DFT results

Nb2RuAu in P4/mmm; DFT-r2SCAN; Fermi-level DOS including spin-orbit effects: 0.93 per eV per atom
Zr3Ru4In in R-3m; DFT-r2SCAN; bulk modulus K: 193 GPa
Ba2InBi5 in I4mm, tetragonal, -1.2% uniaxial strain along [110]; DFT-HSE06; V/N: 34.0 A^3/atom
Rb5PSe4F2 in Amm2, orthorhombic; r²SCAN+rVV10; V/N: 32.8 A^3/atom
BiNiAtO6 in P-31c, trigonal; DFT-HSE06; largest unsigned sphere-projected magnetic moment among nickel sites: 1.71 μB
Mn3Ga2Si in Cmmm; DFT-PBEsol; bulk modulus K: 166 GPa
CaLa2Te4 in I-42d, tetragonal, free holes; HSE06+SOC; 300 K Seebeck coefficient when doped to 1e+18 carriers per cubic centimeter: 454 uV/K; 300 K Seebeck coefficient when doped to 1e+19 carriers per cubic centimeter: 259 uV/K; 300 K Seebeck coefficient when doped to 1e+20 carriers per cubic centimeter: 103 uV/K; 300 K Seebeck coefficient when doped to 1e+21 carriers per cubic centimeter: 42 uV/K
melt-quenched amorphous Te78Sb22; r²SCAN+rVV10 (remark: a learned potential made the glass; this method failed its lab check; its conductivities tend to be low); κAF at 600 K: 0.162 W/m·K
YZrRh in P-62m, hexagonal; DFT-r2SCAN; lightness in the CIE L*a*b* color space: 71; redness (a*): 4; b* value: -4; C* (CIELAB color): 6
Y2ScAl2 in P4/mbm, tetragonal; DFT-r2SCAN; shear modulus: 43.4 GPa; Young's modulus: 107 GPa; Poisson ratio (ν): 0.23; crystal density: 3.64 g cm⁻³; incompressibility K: 65.6 GPa; universal anisotropy: 1.1
NaTaW2Si6N12 in P-62m, hexagonal; DFT-HSE06; computed band gap: 2.20 eV
Mg5S2Se3 in Imm2, orthorhombic; DFT-PBEsol (remark: without LO-TO splitting); highest-frequency Γ mode without LO–TO splitting: 361 cm^-1
BeS(110) (F-43m)/BAs(110) (F-43m) interface; r²SCAN+rVV10; work of separation W_sep: 2.14 J m-2; d_min (film–substrate): 1.97 Å; interface dipole potential step ΔV: -0.948 eV
MgCdZn3Se5 in R3m, rhombohedral; DSH; computed minimum vertical band gap: 2.569 eV
Mn3WO6 in R-3, rhombohedral, -1.5% uniaxial strain along [11-20]; rSCAN (remark: not the ground state); total magnetic moment per atom: 1.50 μB per atom
Ta2P5 in Pnma, orthorhombic; DFT-r2SCAN; ħω_p (intraband, unscreened): 2.50 eV; lowest principal unscreened plasma frequency: 2.27 eV; total solar absorptance of an opaque surface: 56 %; visible light transmittance of a 10 nm film: 26 %; energy width ΔE of the hyperbolic window: 0.00 eV; ⟨ε2^inter⟩ (800–2500 nm): 15
RbNiTc2O8 in C2/m, monoclinic; r²SCAN+U; Ni 3d partial density of states at the Fermi level per eV per Ni atom: 0.32; Tc 4d partial density of states at the Fermi level per eV per Tc atom: 0.73; O 2p partial density of states at the Fermi level per eV per O atom: 0.17
Na2NiSnO4 in P2/c, monoclinic, start: r²SCAN; spin-polarised G0W0@r²SCAN; energy of the lowest unoccupied d state above the CBM (G0W0 from r2SCAN): 1.57 eV
C18H16Cl2 in P-1, triclinic; r²SCAN+SOC; SOC-induced valence-band spin splitting: 0.00 meV; k-linear spin-splitting coefficient of the valence band: 0.00 eV Å; spin splitting of the conduction band: 0.00 meV; coefficient α of the linear-in-k spin splitting in the conduction band: 0.00 eV Å
BaMg(CO3)2 in R-3c, holes; r²SCAN+SOC; 300 K Seebeck coefficient when doped to 1e+18 carriers per cubic centimeter: 629 uV/K; 300 K Seebeck coefficient when doped to 1e+19 carriers per cubic centimeter: 431 uV/K; 300 K Seebeck coefficient when doped to 1e+20 carriers per cubic centimeter: 238 uV/K; 300 K Seebeck coefficient when doped to 1e+21 carriers per cubic centimeter: 83 uV/K
Cs4Mn3F10 in I4/mmm, tetragonal; r²SCAN+U; CBM effective mass: 0.46 mₑ
Ti3V2W(PO4)6 in R3, rhombohedral; r²SCAN+U and HSE06 (remark: signs depend on the cell's orientation); d11: 0.4 pC/N; d14: 0.8 pC/N; d15: 0.4 pC/N; d22: 0.0 pC/N; d31: -0.2 pC/N; d33: 0.8 pC/N
LaScGe2 in Amm2, orthorhombic; DFT-HSE06; density of states within about 0.2 eV of the Fermi energy: 0.569 states/eV per atom; mean Fermi speed: 3.705 10⁵ m/s
La3YO6 in R-3, rhombohedral, (21-31) facet; DFT-r2SCAN; specific surface energy: 1.04 J m-2
LiMoOsIn in F-43m; HSE12s; V/N: 14.9 A^3/atom
Pt2Cu5Ni in I4/mmm, tetragonal, +2% biaxial strain in the (100) plane, other dimensions held; BEEF-vdW; computed band gap: 0.00 eV
DyCo(CN)6·4H2O in Cmcm, orthorhombic; r²SCAN+rVV10; ΔE(VB1–VB2): 0.00 eV
PdAuSn4 in P21/c; DFT-r2SCAN; palladium electric field gradient (Vzz): 4.37 ×10²¹ V/m²; η of the EFG at Pd: 0.64; size of the Pd NMR quadrupolar coupling CQ: 69.8 MHz; highest nuclear quadrupole resonance frequency of palladium: 19.6 MHz
C13H16O2 in P2_1, monoclinic; DFT-HSE06; computed band gap: 4.36 eV
CoZn5 in P-62m; DFT-r2SCAN; shortest Co–Zn distance: 2.59 Å; nearest-neighbour spacing d(Zn–Zn): 2.62 Å
PdPt2As in Cmcm; DFT-r2SCAN; DOS at the Fermi level: 0.33 per eV per atom
TlCu2ZrF8 in C2/m, monoclinic; r²SCAN+U; Tl 6s partial density of states at the Fermi level per eV per Tl atom: 0.012; Tl 6p partial density of states at the Fermi level per eV per Tl atom: 0.030; Cu 3d partial density of states at the Fermi level per eV per Cu atom: 1.89; Zr 4d partial density of states at the Fermi level per eV per Zr atom: 0.046; F 2p partial density of states at the Fermi level per eV per F atom: 0.082